Computed values

Ga1 O4 Zn3 (space group I-42m), neutral missing gallium atom (V(Ga)), supercell of 32 atoms by HISS -> near-Fermi-level density of states (DOS, window half-width ≈ 0.4 eV) 0.043 states/eV per atom
As4 Ta3 W1 (space group Cm) by PBEsol -> near-Fermi-level density of states (DOS, window half-width ≈ 0.4 eV) 0.423 states/eV per atom, energy relative to the ordered Cc structure -0.051 meV per atom
Pd5Co (space group P4/mmm) by PBEsol (remark: not the ground state) -> near-Fermi-level density of states (DOS, window half-width ≈ 0.4 eV) 1.404 states/eV per atom, G_Hill 74.20 GPa, Young's modulus (Voigt–Reuss–Hill average) 198.8 GPa, elastic tensor component C11 341.8 GPa, elastic tensor component C12 109.9 GPa, elastic tensor component C13 172.3 GPa
As1 Ge1 Ru2 Sr1 (space group I4mm) by PBEsol -> near-Fermi-level density of states (DOS, window half-width ≈ 0.4 eV) 0.488 states/eV per atom, frequency of the highest optical mode at Γ in the computed cell 281.0 cm-1
Fe14 Mn1 Si1 (space group Cmmm), +2.25% uniaxial deformation along [100], cell otherwise fixed by SOGGA -> near-Fermi-level density of states (DOS, window half-width ≈ 0.4 eV) 1.018 states/eV per atom, DOS spin polarization near EF 25.31 %, largest local spin magnetic moment μ_spin 2.302 Bohr magnetons
Hf4 Ni9 Ti5 (space group P31m) by PBEsol -> near-Fermi-level density of states (DOS, window half-width ≈ 0.4 eV) 1.038 states/eV per atom, DOS spin polarization near EF 3.30 %, largest local spin magnetic moment μ_spin 0.151 Bohr magnetons, ΔE_mix vs. P31m NiTi and P31m NiHf 3.728 meV per atom
ScFe4Al8 (space group I4/mmm), neutral Al vacancy (14-fold site), 26-atom cell by LDA -> near-Fermi-level density of states (DOS, window half-width ≈ 0.4 eV) 0.690 states/eV per atom, DOS spin polarization near EF -25.84 %, M_tot per cell 10.08 Bohr magnetons, largest local spin magnetic moment μ_spin 1.405 Bohr magnetons
Hf1 In1 Mg2 (space group C2/m) by r2SCAN -> near-Fermi-level density of states (DOS, window half-width ≈ 0.4 eV) 0.403 states/eV per atom
As1 Cu1 N1 P1 (space group C2) by PBEsol -> near-Fermi-level density of states (DOS, window half-width ≈ 0.4 eV) 0.065 states/eV per atom, ΔE_mix vs. I-42d CuPN2 and I-42d CuPAs2 204.2 meV per atom
ZrTa2AlC2 (space group P63mc) by SCAN -> near-Fermi-level density of states (DOS, window half-width ≈ 0.4 eV) 0.284 states/eV per atom
L12 FePd3, indium on the palladium site (In(Pd)), 1 out of 24 by TM -> near-Fermi-level density of states (DOS, window half-width ≈ 0.4 eV) 0.906 states/eV per atom, DOS spin polarization near EF -54.87 %, M_tot per cell 33.48 Bohr magnetons, largest local spin magnetic moment μ_spin 3.328 Bohr magnetons
niobium diselenide (space group P6_3/mmc), (0001)-plane biaxial strain: -3% by LDA -> near-Fermi-level density of states (DOS, window half-width ≈ 0.4 eV) 0.591 states/eV per atom